Computed values

r²SCAN run on Cu7AgIn (No. 44) finished: unit cell volume = 238.1 Å³, number of formula units Z = 2
r²SCAN+rVV10 run on příbramite (copper antimony diselenide) (No. 62) finished: unit cell volume (Z = 4) = 376.8 Å³
r²SCAN run on Sr3Ca4Sn3N2 (No. 65) finished: unit cell volume = 632.4 Å³, number of atoms in the cell = 24
r²SCAN run on LaPd5Hg4 (Cmmm) finished: unit cell volume (Z = 2) = 384.8 Å³
optB86b-vdW run on RuIrPtCu (No. 156) finished: unit cell volume (Z = 1) = 55.92 Å³, volume per atom = 13.98 Å³
GGA-PBEsol run on caesium bromide (CsBr) (No. 194) finished: unit cell volume = 184.1 Å³, number of atoms in the cell = 4
r²SCAN run on BaTi2O5 (C2) finished: unit cell volume (Z = 6) = 612.5 Å³
GGA-PBEsol run on GaAlSb2 (P3m1) finished: unit cell volume = 115.4 Å³, number of atoms in the cell = 4
LDA run on FeCo2Ga (No. 123) finished: unit cell volume = 43.75 Å³, number of formula units Z = 1
GGA-PBEsol run on thortveitite-type cadmium diarsenate finished: unit cell volume = 305.4 Å³, number of formula units Z = 2, volume per atom = 13.88 Å³
r²SCAN+rVV10 run on NaNi2O4 (No. 166) finished: unit cell volume (hexagonal axes, Z = 6) = 451.9 Å³, volume per atom = 10.76 Å³
r²SCAN run on Th2RhAuPb2 (No. 186) finished: unit cell volume = 320.3 Å³, number of atoms in the cell = 12
GGA-PBEsol run on Mn2IrIn (No. 216) (remark: not the ground state) finished: unit cell volume = 241.4 Å³, number of atoms in the cell = 16
MEAM (force field) run on Co15Al4 (P4/mmm) finished: unit cell volume = 228.0 Å³, number of formula units Z = 1
MACE-MPA-0 (machine-learned potential) run on CdHg2ZnS4 (No. 8) finished: unit cell volume (16 atoms) = 400.0 Å³
HSE06 run on InNbO4 (P2/c) finished: unit cell volume = 144.1 Å³, number of atoms in the cell = 12